C$_2$I$_4$O$_2$Pt$_2$ (C2/c)
functional: r2SCAN+D3(BJ)
cell volume (40 atoms): 1155 Å³
volume per atom: 28.88 Å³

Ti5Pd6Al (Immm)
functional: PET-OMat-S (machine-learned potential)
cell volume (Z = 2): 371.2 Å³
volume per atom: 15.47 Å³

V$_5$Ge$_3$B (P6$_3$/mcm)
functional: DFT (r2SCAN)
cell volume: 229.0 Å³
number of atoms in the cell: 18

Pt$_4$Zn$_2$CdAl (Amm2)
functional: DFT-PBEsol
cell volume (32 atoms): 472.0 Å³
volume per atom: 14.75 Å³

LaScGe2O7 (C2)
functional: hybrid DFT (HSE06)
cell volume: 302.3 Å³
number of formula units Z: 2

TaMo$_5$Rh$_2$ (P$\bar{4}$m2)
functional: DFT (r2SCAN)
cell volume (Z = 1): 124.1 Å³

Ba$_2$Ge (Fm$\bar{3}$m)
functional: DFT (r2SCAN)
cell volume (12 atoms): 515.5 Å³
volume per atom: 42.96 Å³

Tl2Zn3Ga4S12 (I-4)
functional: r2SCAN+rVV10
cell volume (Z = 2): 915.6 Å³
volume per atom: 21.80 Å³

Ir2NiSi2 (P3m1)
functional: DFT-PBEsol
cell volume: 147.9 Å³
number of formula units Z: 2

InVO4 (Cmmm)
functional: PET-MAD-S 1.6 (machine-learned potential)
cell volume (12 atoms): 134.5 Å³

rock-salt TiN (Fm-3m)
functional: MACE-MPA-0 (machine-learned potential)
cell volume (Z = 4): 76.22 Å³

WGeSi (I4mm)
functional: DFT (r2SCAN)
cell volume (Z = 2): 85.35 Å³

AgInC4N4 (P-43m)
functional: DFT (LDA)
cell volume: 242.9 Å³
number of formula units Z: 1
volume per atom: 24.29 Å³

ZnInAlO$_4$ (Imma)
functional: MACE-MPA-0+D3(BJ) (machine-learned potential)
cell volume: 316.4 Å³
number of formula units Z: 4

Dy$_2$Fe$_3$Ga$_2$Ge$_3$ (Ibam)
functional: DFT-PBE
cell volume (40 atoms): 657.6 Å³

InAlN$_2$ (P3m1)
functional: optB88-vdW
cell volume: 107.9 Å³
number of atoms in the cell: 8

Sc$_2$AsSe (R$\bar{3}$m)
functional: DFT-PBEsol
cell volume (hexagonal axes, 12 atoms): 237.4 Å³

HfAu$_5$Zn$_4$ (P4/mmm)
functional: DFT (r2SCAN)
cell volume: 163.2 Å³
number of formula units Z: 1

fcc Cu
functional: EAM (force field)
cell volume: 48.17 Å³
number of atoms in the cell: 4

NaNCO (Cm)
functional: MACE-MPA-0+D3(BJ) (machine-learned potential)
cell volume: 114.0 Å³
number of formula units Z: 2

ZrMo$_2$N$_3$ (P$\bar{6}$m2)
functional: r2SCAN+SOC
cell volume (Z = 2): 127.7 Å³

Ti4Au6N3 (P4/mmm)
functional: DFT (r2SCAN)
cell volume (13 atoms): 188.1 Å³
volume per atom: 14.47 Å³

Pd3V2S8 (Pbam)
functional: DFT (r2SCAN)
cell volume (26 atoms): 502.3 Å³

FeAgO$_4$ (I$\bar{4}$)
functional: MACE-MPA-0 (machine-learned potential)
cell volume (12 atoms): 191.9 Å³